Calculated properties

Crystal  Symmetry  Case  Method  Remark  Result
ZnHgCdS₃  Pmm2  -  Stillinger-Weber (force field)  -  atomic volume 23.1 Å^3/atom
Ga₂ZnIr₂  P4/mbm  -  DFT (r2SCAN)  -  width of the hyperbolic region 0.00 eV; mean ε2 over 800–2500 nm (interband only, no Drude term) 30
Bi₃CuZr₅  P6₃/mcm  -  DFT (r2SCAN)  -  4d-projected electron count per Zr site in the occupied bands 3.3; occupied Zr 4d band center relative to the Fermi level -1.92 eV; 3d-projected electron count per Cu site in the occupied bands 9.6; occupied Cu 3d band center relative to the Fermi level -3.37 eV; 6s-projected electron count per Bi site in the occupied bands 1.6; occupied Bi 6s band center relative to the Fermi level -11.85 eV
BeSnSb2  I-42d  -  r2SCAN+rVV10  -  hydrostatic pressure coefficient of the energy gap -35.4 meV/GPa; calculated band gap volume deformation potential 1.91 eV; calculated dE_g^dir/d ln V 1.96 eV; B 53.9 GPa
Nb₂Sr₃O₇ (1 1 0)  I4/mmm  -  DFT (r2SCAN)  -  work function 2.55 eV
MoF₃ (molybdenum(III) fluoride)  Pm3̄m  -  GW (G₀W₀@r2SCAN)  -  calculated bandgap energy 5.13 eV
ordered Rb₀.₅K₁.₅S  P4̄m2  -  DFT (PBEsol)  -  calculated bandgap energy 2.17 eV
GaCrSnO6  P42nm  -  r2SCAN+U  -  resistivity × MFP, worst axis 993 ×10⁻¹⁶ Ω m²; spin polarization of the current 100 %
Al₂Pd₅U (0 0 1)  I4/mmm  -  DFT (r2SCAN)  -  surface energy γ 1.64 J/m2
ordered In₀.₇₅Ga₀.₂₅Bi (1 1 0)  P4̄3m  -  RPBE  -  surface energy γ 0.20 J/m2
CoSrO₆Br  P312  -  DD-RSH-CAM  -  calculated Eg (direct) 5.782 eV
SmPoCl  P4/nmm  -  r2SCAN+rVV10  -  distance between the nearest samarium and chlorine atoms 2.94 Å; distance between the nearest samarium and polonium atoms 3.32 Å
Ti₂O₃ (dititanium trioxide)  C2/m  -  PBEsol+DMFT  -  highest long-lived on-site d-electron moment in the paramagnetic (PM) phase 0.149 μB; largest unscreened (instantaneous) d-shell local moment 1.345 μB; quasiparticle mass enhancement factor m*/mb 1.322
SrBeC₂N₄  I4/mcm  -  r2SCANh  without LO-TO splitting  highest Γ-point phonon frequency 2132 cm^-1
KNa3TiO4  P-1  -  DFT (r2SCAN)  -  ⟨q_Bader⟩(K) 0.84 e; ⟨q_Bader⟩(Na) 0.86 e; ⟨q_Bader⟩(Ti) 2.15 e; ⟨q_Bader⟩(O) -1.39 e
CuNiSr₂As₂  P6̄m2  -  DFT (PBEsol)  -  intrinsic resistivity at 300 K 23.4 micro-ohm cm
4Hb-tantalum disulphide  -  S-site I (I_S) (site 1 of 2), 1 in 24  rVV10  -  substitution energy E_sub 0.92 eV
LaSc2Cu  P4/mmm  -  DFT (r2SCAN)  -  calculated bandgap energy 0.00 eV
Bi₄In  C2/m  -  r2SCAN+rVV10  -  plasma energy 5.01 eV; vF,rms 8.39 ×10⁵ m/s; figure of merit ρ0λ 18.2 ×10⁻¹⁶ Ω m²; lowest plasma frequency ωp 3.79 eV; plasma frequency along the direction where it is highest 6.36 eV; product of bulk resistivity and mean free path (ρ0λ) along the optimal axis 13.3 ×10⁻¹⁶ Ω m²
SbTeSe₃  P2₁/m  121Sb Mössbauer spectrum  r2SCAN+rVV10  -  chemical isomer shift of antimony with respect to InSb -5.67 mm/s; electric quadrupole interaction parameter eQV_zz for antimony 9.87 mm/s; principal EFG component Vzz at the Sb site -22.5 ×10²¹ V/m²; ηQ(Sb) 0.07
BaSCNCl  P2₁/m  -  hybrid DFT (HSE06)  -  calculated minimum direct band gap 5.38 eV; calculated Eg (with SOC) 5.24 eV
ordered Sn₀.₂₅Si₀.₂₅Ge₀.₅  R3m  -1.5% biaxial strain in the (0001) plane  GFN1-xTB (tight binding)  -  atomic volume 24.9 Å^3/atom
Sc₂HgMgS₄Cl₂  C2/m  -  HSEsol  -  calculated bandgap energy 2.89 eV
Pmmn Cu3Al(001) on P6/mmm YCu5(10-10)  -  -  r2SCAN+rVV10  -  work of separation 3.09 J/m2; d_min (film–substrate) 2.42 Å; interfacial contact potential 1.36 eV